formula & space group & functional & remark & magnetic moment [μB/formula unit] \\
\hline
YbLuCo$_{4}$ & I$\bar{4}$m2 & optB88-vdW & 4f moments left out; another spin order may be lower & 2.69 \\